First-principles data

With RPBE, we obtain for the (001) surface of Fe4Ni5Zn in Pmmm (slab: large) an adsorption energy of OH calculated with the RPBE functional of -0.37 eV, an adsorption energy of OOH calculated with the RPBE functional of 2.95 eV and an OH adsorption energy minus OOH adsorption energy using the RPBE functional of -3.32 eV.